Calculated properties

- MgCo$_5$MnO$_{12}$ (P1): r2SCAN+U+rVV10 field gradient Vzz (Mg) -0.82 ×10²¹ V/m², field gradient's asymmetry (Mg) 0.05, quadrupole coupling size (Mg) 3.93 MHz, highest NQR line (Mg) 1.18 MHz, field gradient Vzz (Mn) 1.47 ×10²¹ V/m², field gradient's asymmetry (Mn) 0.05
- LaRhSi (P2$_1$/c): r²SCAN field gradient Vzz (La) -3.22 ×10²¹ V/m², field gradient's asymmetry (La) 0.63, quadrupole coupling size (La) 16.0 MHz, highest NQR line (La) 3.29 MHz, field gradient Vzz (Rh) 18.3 ×10²¹ V/m², field gradient's asymmetry (Rh) 0.38
- K$_3$U$_3$VSe$_8$ (R-3m): r2SCAN+rVV10 field gradient Vzz (K) -1.68 ×10²¹ V/m², field gradient's asymmetry (K) 0.34, quadrupole coupling size (K) 2.45 MHz, highest NQR line (K) 1.25 MHz, field gradient Vzz (V) -1.88 ×10²¹ V/m², field gradient's asymmetry (V) 0.00
- TlBiCd2O6 (P21/c): r²SCAN field gradient Vzz (Cd) -9.61 ×10²¹ V/m², field gradient's asymmetry (Cd) 0.29
- SrPdPtSn2 (I-4m2): r²SCAN field gradient Vzz (Sr) -2.58 ×10²¹ V/m², field gradient's asymmetry (Sr) 0.00, quadrupole coupling size (Sr) 19.1 MHz, highest NQR line (Sr) 3.18 MHz, field gradient Vzz (Pd) 1.75 ×10²¹ V/m², field gradient's asymmetry (Pd) 0.00
- K$_4$ReO$_4$ (C2/m): r²SCAN field gradient Vzz (Re) 74.3 ×10²¹ V/m², field gradient's asymmetry (Re) 0.49, quadrupole coupling size (Re) 3483 MHz, highest NQR line (Re) 1002 MHz, field gradient Vzz (O) 4.78 ×10²¹ V/m², field gradient's asymmetry (O) 0.50
- Mg$_3$Ti$_2$O$_7$ (Cmc2$_1$): r²SCAN field gradient Vzz (Ti) -2.62 ×10²¹ V/m², field gradient's asymmetry (Ti) 0.89, quadrupole coupling size (Ti) 15.6 MHz, highest NQR line (Ti) 3.06 MHz
- C$_{12}$H$_{19}$BO$_4$ (P-1): r2SCAN+rVV10 field gradient Vzz (B) 2.90 ×10²¹ V/m², field gradient's asymmetry (B) 0.45, quadrupole coupling size (B) 2.84 MHz, highest NQR line (B) 1.47 MHz
- La$_6$Co$_3$Cu (P2$_1$/m): r²SCAN field gradient Vzz (Cu) -1.13 ×10²¹ V/m², field gradient's asymmetry (Cu) 0.99, quadrupole coupling size (Cu) 6.00 MHz, highest NQR line (Cu) 3.46 MHz
- Sr$_3$Pt$_7$In$_2$ (R-3m): r²SCAN field gradient Vzz (In) -15.1 ×10²¹ V/m², field gradient's asymmetry (In) 0.00, quadrupole coupling size (In) 282 MHz, highest NQR line (In) 47.0 MHz
- Mn$_3$Fe (Cmmm): r²SCAN field gradient Vzz (Fe) 1.00 ×10²¹ V/m², field gradient's asymmetry (Fe) 0.51
- UCe₂Na₂Se₆ (C2/m, monoclinic): r2SCAN+rVV10 field gradient Vzz (Na) -0.15 ×10²¹ V/m², field gradient's asymmetry (Na) 0.31, quadrupole coupling size (Na) 0.378 MHz, highest NQR line (Na) 0.192 MHz
- Ca$_4$MgZnGa$_2$ (R-3m): r²SCAN field gradient Vzz (Mg) -0.16 ×10²¹ V/m², field gradient's asymmetry (Mg) 0.00, quadrupole coupling size (Mg) 0.772 MHz, highest NQR line (Mg) 0.232 MHz, field gradient Vzz (Zn) 0.89 ×10²¹ V/m², field gradient's asymmetry (Zn) 0.00
- C6H16Cl2P2Sn (P-1): r2SCAN+rVV10 field gradient Vzz (Sn) -22.4 ×10²¹ V/m², field gradient's asymmetry (Sn) 0.52
- Ca$_6$RuGa$_2$ (P-62m): r²SCAN field gradient Vzz (Ru) -0.28 ×10²¹ V/m², field gradient's asymmetry (Ru) 0.00, quadrupole coupling size (Ru) 3.08 MHz, highest NQR line (Ru) 0.923 MHz, field gradient Vzz (Ga) 7.86 ×10²¹ V/m², field gradient's asymmetry (Ga) 0.00
- beta-YF3-type GdF$_3$: r²SCAN field gradient Vzz (Gd) 13.4 ×10²¹ V/m², field gradient's asymmetry (Gd) 0.39, quadrupole coupling size (Gd) 411 MHz, highest NQR line (Gd) 210 MHz
- Zr$_2$V$_3$Fe (R-3m): r²SCAN field gradient Vzz (Zr) 2.78 ×10²¹ V/m², field gradient's asymmetry (Zr) 0.00, quadrupole coupling size (Zr) 11.8 MHz, highest NQR line (Zr) 3.55 MHz, field gradient Vzz (V) -1.58 ×10²¹ V/m², field gradient's asymmetry (V) 0.51
- Rb2AgVBr6 (C2/m): r2SCAN+U+rVV10 field gradient Vzz (Rb) 1.47 ×10²¹ V/m², field gradient's asymmetry (Rb) 0.09, quadrupole coupling size (Rb) 4.74 MHz, highest NQR line (Rb) 2.37 MHz, field gradient Vzz (Ag) -3.11 ×10²¹ V/m², field gradient's asymmetry (Ag) 0.20
- PbLi<sub>2</sub>SiS<sub>4</sub> (I-42m, no. 121): r²SCAN field gradient Vzz (Si) -0.029 ×10²¹ V/m², field gradient's asymmetry (Si) 0.00, field gradient Vzz (S) 9.54 ×10²¹ V/m², field gradient's asymmetry (S) 0.69, quadrupole coupling size (S) 16.0 MHz, highest NQR line (S) 8.61 MHz
- Li$_2$S$_2$O$_6$·2H$_2$O (Pnma): r2SCAN+rVV10 field gradient Vzz (Li) 0.145 ×10²¹ V/m², field gradient's asymmetry (Li) 0.29, quadrupole coupling size (Li) 0.140 MHz, highest NQR line (Li) 0.071 MHz
- Y4NiPt3 (Pm): r²SCAN field gradient Vzz (Ni) -3.15 ×10²¹ V/m², field gradient's asymmetry (Ni) 0.58, quadrupole coupling size (Ni) 12.3 MHz, highest NQR line (Ni) 6.50 MHz
- TiLiBr₄ (P2/m, monoclinic): r2SCAN+U+rVV10 field gradient Vzz (Li) 0.019 ×10²¹ V/m², field gradient's asymmetry (Li) 0.54, quadrupole coupling size (Li) 0.018 MHz, highest NQR line (Li) 0.010 MHz, field gradient Vzz (Ti) 5.07 ×10²¹ V/m², field gradient's asymmetry (Ti) 0.06
- Sn4SeS3 (Pm): r2SCAN+rVV10 field gradient Vzz (Se) -6.76 ×10²¹ V/m², field gradient's asymmetry (Se) 0.48
- In$_2$VCl$_2$F$_2$ (C2/m): r2SCAN+U+rVV10 field gradient Vzz (In) -5.58 ×10²¹ V/m², field gradient's asymmetry (In) 0.14, quadrupole coupling size (In) 104 MHz, highest NQR line (In) 17.3 MHz, field gradient Vzz (V) -2.22 ×10²¹ V/m², field gradient's asymmetry (V) 0.04